Computed values

Q: What does HSE06+BSE give for AgAlCl4 (silver tetrachloroaluminate) (I-4)?
A: The ground-state direct-exciton binding energy is 1.838 eV, the excitation energy of the lowest-lying bright excitonic state is 3.657 eV and the n(589 nm) with excitonic effects is 1.733.

Task: estimate the HSE06+BSE result for BaGeF6 (barium fluorogermanate) (Fm-3m) (on the lattice of BaSnF6).
Answer: ground-state direct-exciton binding energy 3.251 eV, excitation energy of the lowest-lying bright excitonic state 5.846 eV and n(589 nm) with excitonic effects 1.391

Q: What does HSE06+BSE give for Cs3VO4 (Imm2)?
A: The ground-state direct-exciton binding energy is 2.511 eV.

Q: What does HSE06+BSE give for GaAsO4 (gallium(III) arsenate) (I-4)?
A: The ground-state direct-exciton binding energy is 1.490 eV, the excitation energy of the lowest-lying bright excitonic state is 4.316 eV and the n(589 nm) with excitonic effects is 1.780.

Measurements on unstrained LuF3 (Pnma) find a refractive index of 1.525 (at 589 nm).
Task: estimate the HSE06+BSE result for LuF3 (lutetium(III) fluoride) (Pmmn) (on the lattice of LaF3) (remark: doubtful).
Answer: ground-state direct-exciton binding energy 1.889 eV, excitation energy of the lowest-lying bright excitonic state 6.196 eV and n(589 nm) with excitonic effects 1.717

Task: estimate the HSE06+BSE result for Nb2YK3O8 (P-3m1).
Answer: ground-state direct-exciton binding energy 1.705 eV, excitation energy of the lowest-lying bright excitonic state 4.375 eV and n(589 nm) with excitonic effects 1.876

Task: estimate the HSE06+BSE result for a nanosheet of PtSSe (Cm) (1 layer).
Answer: ground-state direct-exciton binding energy 0.605 eV and excitation energy of the lowest-lying bright excitonic state 1.852 eV

When ZrSiO4 (I41/amd) is measured, the refractive index is 1.923 (zircon, at 589.3 nm, 293 K).
Task: estimate the HSE06+BSE result for zircon-type ZrSiO4.
Answer: ground-state direct-exciton binding energy 0.893 eV, excitation energy of the lowest-lying bright excitonic state 5.802 eV and n(589 nm) with excitonic effects 2.017

Q: What does HSE06+BSE give for V2YLaO8 (I-4) (-3% biaxial strain in the (100) plane) (remark: doubtful)?
A: The ground-state direct-exciton binding energy is 1.064 eV, the excitation energy of the lowest-lying bright excitonic state is 3.784 eV and the n(589 nm) with excitonic effects is 2.293.

As measured, unstrained YOF (orthorhombic) has a refractive index of 1.76 (at 589 nm).
Task: estimate the HSE06+BSE result for YOF (yttrium oxide fluoride) (F-43m) (on the lattice of LaOF).
Answer: ground-state direct-exciton binding energy 0.962 eV, excitation energy of the lowest-lying bright excitonic state 5.491 eV and n(589 nm) with excitonic effects 1.988

Q: What does HSE06+BSE give for Y2SrF8 (C2/m) (-1.5% uniaxial strain along [001])?
A: The ground-state direct-exciton binding energy is 1.694 eV, the excitation energy of the lowest-lying bright excitonic state is 7.798 eV and the n(589 nm) with excitonic effects is 1.636.

Q: What does HSE06+BSE give for Sr3Al3Si2SbO14 (P321)?
A: The ground-state direct-exciton binding energy is 1.062 eV, the excitation energy of the lowest-lying bright excitonic state is 5.006 eV and the n(589 nm) with excitonic effects is 1.792.

Task: estimate the HSE06+BSE result for Ba2V2O7 (C2/m).
Answer: ground-state direct-exciton binding energy 2.070 eV, excitation energy of the lowest-lying bright excitonic state 3.379 eV and n(589 nm) with excitonic effects 1.942

Task: estimate the HSE06+BSE result for HfK2F4BrCl (Cm).
Answer: ground-state direct-exciton binding energy 2.260 eV, excitation energy of the lowest-lying bright excitonic state 4.781 eV and n(589 nm) with excitonic effects 1.703

Q: What does HSE06+BSE give for ScAsO3 (R3m) (on the lattice of YAsO3)?
A: The ground-state direct-exciton binding energy is 1.131 eV, the excitation energy of the lowest-lying bright excitonic state is 4.095 eV and the n(589 nm) with excitonic effects is 2.152.

Q: What does HSE06+BSE give for cubic double perovskite strontium aluminum tantalate?
A: The ground-state direct-exciton binding energy is 0.748 eV, the reflectance at 589 nm is 13.86 % and the refractive index n (λ = 589 nm) is 2.186.